compound & symmetry & functional & remark & result \\
\hline
Y3Mg2VS8 & R-3m & DFT-r2SCAN & - & phonon cut-off frequency ν_max 390 cm⁻¹; zone-center wavenumber νLO of the highest longitudinal mode 389 cm⁻¹; DOS-weighted average phonon frequency ωav 212 cm⁻¹; Debye characteristic temperature from the first moment of the phonon spectrum 406 K; max. phononic bandgap width 0 cm⁻¹; zero-point energy 39.4 meV atom⁻¹ \\
ZnSnF6 & R-3 & DFT-r2SCAN & - & phonon cut-off frequency ν_max 644 cm⁻¹; zone-center wavenumber νLO of the highest longitudinal mode 637 cm⁻¹; DOS-weighted average phonon frequency ωav 280 cm⁻¹; Debye characteristic temperature from the first moment of the phonon spectrum 537 K; max. phononic bandgap width 104 cm⁻¹; zero-point energy 52.1 meV atom⁻¹ \\
Cu2AlBS4 & I-4 & DFT-r2SCAN & - & phonon cut-off frequency ν_max 634 cm⁻¹; zone-center wavenumber νLO of the highest longitudinal mode 631 cm⁻¹; DOS-weighted average phonon frequency ωav 296 cm⁻¹; Debye characteristic temperature from the first moment of the phonon spectrum 568 K; max. phononic bandgap width 100 cm⁻¹; zero-point energy 55.0 meV atom⁻¹ \\
CuVF6 & I4/mmm & DFT-r2SCAN & has imaginary modes; may be too low, without LO-TO splitting & phonon cut-off frequency ν_max 727 cm⁻¹ \\